Simulation summary

[HSE06] Sr2(SO4)F2 [C2]: theoretical least direct gap = 7.46 eV
[PBEsol] rhombohedral cadmium cyanamide [R-3m], at 10 GPa: theoretical smallest direct gap = 2.620 eV
[r2SCAN+rVV10] triclinic MgMnSbF7 [P1]: density = 4.33 g/cm³, cohesive energy = 4.43 eV/atom
[r2SCAN] monoclinic NbO2(OCN) [P2_1]: electronic permittivity = 3.72
[r2SCAN] tetragonal lithium difluorophosphate [P4_2mc]: density = 2.24 g/cm³, energy above competing phases = 24 meV/atom, cohesive energy = 4.72 eV/atom
[r2SCAN] tetragonal Sc3Zr2Ru2Al3 [P4/mmm], no spin: formation energy = -0.6 eV per atom
[a learned potential, harmonic, on a structure that the potential relaxed and DFT didn't] Ca4BiAsI2 [R-3m]: lowest optical phonon at Γ (negative if imaginary) by a learned potential = 36 cm⁻¹, highest phonon at Γ without the LO shift by a learned potential = 225 cm⁻¹, lowest phonon among the waves that double the cell (negative if imaginary) by a learned potential = 19 cm⁻¹, most imaginary phonon (negative, or 0 if there is none) by a learned potential = 0 cm⁻¹, top of the phonon spectrum by a learned potential = 237 cm⁻¹, mean phonon frequency by a learned potential = 121 cm⁻¹
[r2SCAN+rVV10] rhombohedral graphite (C) [R-3m], sheet, 1 layer: cleavage energy = 0.4 J/m²